DFT results

## Sr₂SiSe₂S₂ (P2₁/m), n-type conduction
HSE06 with spin–orbit coupling results
Seebeck coefficient at 300 K (doping 1e+18 per cm³): -492 μV/K
Seebeck coefficient at 300 K (doping 1e+19 per cm³): -296 μV/K
Seebeck coefficient at 300 K (doping 1e+20 per cm³): -119 μV/K
Seebeck coefficient at 300 K (doping 1e+21 per cm³): -46 μV/K

## Cs₂Li₂TiO₄ (P1̄), n-type conduction
HSE06 with spin–orbit coupling results
Seebeck coefficient at 300 K (doping 1e+18 per cm³): -422 μV/K
Seebeck coefficient at 300 K (doping 1e+19 per cm³): -230 μV/K
Seebeck coefficient at 300 K (doping 1e+20 per cm³): -80 μV/K

## BaAg₂SnSe₃S (P1), mobile holes (h⁺)
HSE06 with spin–orbit coupling results
Seebeck coefficient at 300 K (doping 1e+18 per cm³): 374 μV/K
Seebeck coefficient at 300 K (doping 1e+19 per cm³): 187 μV/K
Seebeck coefficient at 300 K (doping 1e+20 per cm³): 57 μV/K

## Sr₅Nb₄O₁₅ (P3̄m1), n-type conduction
HSE06 with spin–orbit coupling results
Seebeck coefficient at 300 K (doping 1e+18 per cm³): -538 μV/K
Seebeck coefficient at 300 K (doping 1e+19 per cm³): -344 μV/K
Seebeck coefficient at 300 K (doping 1e+20 per cm³): -184 μV/K
Seebeck coefficient at 300 K (doping 1e+21 per cm³): -114 μV/K

## Zn₃(AsO₄)₂·4H₂O (P1̄), mobile holes (h⁺)
r²SCAN with spin–orbit coupling results
remark: The holes are so heavy that they may hop rather than move in bands, which the calculation assumes
Seebeck coefficient at 300 K (doping 1e+18 per cm³): 767 μV/K
Seebeck coefficient at 300 K (doping 1e+19 per cm³): 569 μV/K
Seebeck coefficient at 300 K (doping 1e+20 per cm³): 371 μV/K
Seebeck coefficient at 300 K (doping 1e+21 per cm³): 175 μV/K

## Rb₂CdO₂ (Pbcn), n-type conduction
HSE06 with spin–orbit coupling results
Seebeck coefficient at 300 K (doping 1e+18 per cm³): -370 μV/K
Seebeck coefficient at 300 K (doping 1e+19 per cm³): -183 μV/K
Seebeck coefficient at 300 K (doping 1e+20 per cm³): -53 μV/K

## Cu₂ZnSiTe₂S₂ (C2), mobile holes (h⁺)
HSE06 with spin–orbit coupling results
Seebeck coefficient at 300 K (doping 1e+18 per cm³): 447 μV/K
Seebeck coefficient at 300 K (doping 1e+19 per cm³): 263 μV/K
Seebeck coefficient at 300 K (doping 1e+20 per cm³): 135 μV/K
Seebeck coefficient at 300 K (doping 1e+21 per cm³): 79 μV/K

## SrCa(O₂)₂ (C2/m), n-type conduction
r²SCAN with spin–orbit coupling results
Seebeck coefficient at 300 K (doping 1e+18 per cm³): -634 μV/K
Seebeck coefficient at 300 K (doping 1e+19 per cm³): -436 μV/K
Seebeck coefficient at 300 K (doping 1e+20 per cm³): -243 μV/K
Seebeck coefficient at 300 K (doping 1e+21 per cm³): -70 μV/K

## Ca₄Bi₆O₁₃ (Amm2), n-type conduction
HSE06 with spin–orbit coupling results
Seebeck coefficient at 300 K (doping 1e+18 per cm³): -540 μV/K
Seebeck coefficient at 300 K (doping 1e+19 per cm³): -341 μV/K
Seebeck coefficient at 300 K (doping 1e+20 per cm³): -142 μV/K
Seebeck coefficient at 300 K (doping 1e+21 per cm³): -21 μV/K

## Pb₃Mg₃(TeO₆)(PO₄)₂ (P321), n-type conduction
HSE06 with spin–orbit coupling results
Seebeck coefficient at 300 K (doping 1e+18 per cm³): -424 μV/K
Seebeck coefficient at 300 K (doping 1e+19 per cm³): -232 μV/K
Seebeck coefficient at 300 K (doping 1e+20 per cm³): -79 μV/K

## Na2SrMg(PO4)2 (C2/c), electrons
r²SCAN with spin–orbit coupling results
Seebeck coefficient at 300 K (doping 1e+18 per cm³): -397 μV/K
Seebeck coefficient at 300 K (doping 1e+19 per cm³): -207 μV/K
Seebeck coefficient at 300 K (doping 1e+20 per cm³): -65 μV/K

## HgGeSe (C2/m), holes
HSE06 with spin–orbit coupling results
Seebeck coefficient at 300 K (doping 1e+18 per cm³): -17 μV/K
Seebeck coefficient at 300 K (doping 1e+19 per cm³): -17 μV/K
Seebeck coefficient at 300 K (doping 1e+20 per cm³): -15 μV/K
Seebeck coefficient at 300 K (doping 1e+21 per cm³): 7 μV/K

## hexagonal La₂O₂S, n-type conduction
HSE06 with spin–orbit coupling results
Seebeck coefficient at 300 K (doping 1e+18 per cm³): -531 μV/K
Seebeck coefficient at 300 K (doping 1e+19 per cm³): -335 μV/K
Seebeck coefficient at 300 K (doping 1e+20 per cm³): -157 μV/K
Seebeck coefficient at 300 K (doping 1e+21 per cm³): -73 μV/K

## Ga4SnO7 (Pmn21), holes
r²SCAN with spin–orbit coupling results
Seebeck coefficient at 300 K (doping 1e+18 per cm³): 645 μV/K
Seebeck coefficient at 300 K (doping 1e+19 per cm³): 448 μV/K
Seebeck coefficient at 300 K (doping 1e+20 per cm³): 261 μV/K
Seebeck coefficient at 300 K (doping 1e+21 per cm³): 129 μV/K

## half-Heusler HfRhBi, n-type conduction
r²SCAN with spin–orbit coupling results
remark: The undoped crystal's own electrons and holes change the coefficient by 10 μV/K or more up to 10¹⁸ per cm³ at 600 K and up to 10¹⁹ at 900 K, and the second set's often at heavier doping and lower temperature too. Those values hang on the gap, and on giving electrons and holes the same relaxation time. HSE06 gives these bands a gap of 0.76 eV
Seebeck coefficient at 300 K (doping 1e+18 per cm³): -297 μV/K
Seebeck coefficient at 300 K (doping 1e+19 per cm³): -131 μV/K
Seebeck coefficient at 300 K (doping 1e+20 per cm³): -50 μV/K

## Ba₃SrO₄ (Pm3̄m), n-type conduction
HSE06 with spin–orbit coupling results
Seebeck coefficient at 300 K (doping 1e+18 per cm³): -517 μV/K
Seebeck coefficient at 300 K (doping 1e+19 per cm³): -320 μV/K
Seebeck coefficient at 300 K (doping 1e+20 per cm³): -140 μV/K
Seebeck coefficient at 300 K (doping 1e+21 per cm³): -36 μV/K

## SnTa3S6 (P63/mcm), electrons
r²SCAN with spin–orbit coupling results
remark: The undoped crystal's own electrons and holes change the coefficient by 10 μV/K or more up to 10²¹ per cm³ at 300 K, up to 10²¹ at 600 K and up to 10²¹ at 900 K, and the second set's often at heavier doping and lower temperature too. Those values, of which some even have their sign reversed, hang on the overlap, and on giving electrons and holes the same relaxation time. r2SCAN can close a real gap. HSE06 gives these bands no gap
Seebeck coefficient at 300 K (doping 1e+18 per cm³): 12 μV/K
Seebeck coefficient at 300 K (doping 1e+19 per cm³): 12 μV/K
Seebeck coefficient at 300 K (doping 1e+20 per cm³): 12 μV/K
Seebeck coefficient at 300 K (doping 1e+21 per cm³): 15 μV/K

## ZnBeS2 (I-42d), electrons
r²SCAN with spin–orbit coupling results
Seebeck coefficient at 300 K (doping 1e+18 per cm³): -385 μV/K
Seebeck coefficient at 300 K (doping 1e+19 per cm³): -196 μV/K
Seebeck coefficient at 300 K (doping 1e+20 per cm³): -65 μV/K
Seebeck coefficient at 300 K (doping 1e+21 per cm³): -34 μV/K

## SrMg₂CrN₄ (Pmn2₁), n-type conduction
r²SCAN with spin–orbit coupling results
Seebeck coefficient at 300 K (doping 1e+18 per cm³): -730 μV/K
Seebeck coefficient at 300 K (doping 1e+19 per cm³): -532 μV/K
Seebeck coefficient at 300 K (doping 1e+20 per cm³): -334 μV/K
Seebeck coefficient at 300 K (doping 1e+21 per cm³): -147 μV/K

## SrTa2V2O11 (Cm), electrons
HSE06 with spin–orbit coupling results
Seebeck coefficient at 300 K (doping 1e+18 per cm³): -511 μV/K
Seebeck coefficient at 300 K (doping 1e+19 per cm³): -315 μV/K
Seebeck coefficient at 300 K (doping 1e+20 per cm³): -140 μV/K
Seebeck coefficient at 300 K (doping 1e+21 per cm³): -50 μV/K

## Sr₅Bi₃F (I4/mcm), mobile holes (h⁺)
HSE06 with spin–orbit coupling results
Seebeck coefficient at 300 K (doping 1e+18 per cm³): 125 μV/K
Seebeck coefficient at 300 K (doping 1e+19 per cm³): 114 μV/K
Seebeck coefficient at 300 K (doping 1e+20 per cm³): 45 μV/K

## Sc2P3N7 (P-421m), electrons
HSE06 with spin–orbit coupling results
Seebeck coefficient at 300 K (doping 1e+18 per cm³): -492 μV/K
Seebeck coefficient at 300 K (doping 1e+19 per cm³): -296 μV/K
Seebeck coefficient at 300 K (doping 1e+20 per cm³): -123 μV/K
Seebeck coefficient at 300 K (doping 1e+21 per cm³): -29 μV/K

## CaAu₂SnS₄ (I222), n-type conduction
r²SCAN with spin–orbit coupling results
Seebeck coefficient at 300 K (doping 1e+18 per cm³): -409 μV/K
Seebeck coefficient at 300 K (doping 1e+19 per cm³): -216 μV/K
Seebeck coefficient at 300 K (doping 1e+20 per cm³): -69 μV/K
Seebeck coefficient at 300 K (doping 1e+21 per cm³): -17 μV/K

## Hf2Pt2GaSb (I-42d), holes
HSE06 with spin–orbit coupling results
Seebeck coefficient at 300 K (doping 1e+18 per cm³): 527 μV/K
Seebeck coefficient at 300 K (doping 1e+19 per cm³): 331 μV/K
Seebeck coefficient at 300 K (doping 1e+20 per cm³): 150 μV/K
Seebeck coefficient at 300 K (doping 1e+21 per cm³): 41 μV/K